Computed values

| formula | space group | theory | result |
|---|---|---|---|
| Ti2HfZn | #139 | r²SCAN+SOC | volume of the unit cell 138.7 Å³; number of formula units Z 2 |
| BeHI | P21/c | r²SCAN+rVV10 | volume of the unit cell (12 atoms) 249.2 Å³ |
| SrSiH2 | #62 | DFT (r2SCAN) | volume of the unit cell (Z = 4) 252.2 Å³ |
| Sn3GeO8 | #65 | rigid-ion Morse (force field) | volume of the unit cell 270.7 Å³; number of formula units Z 2 |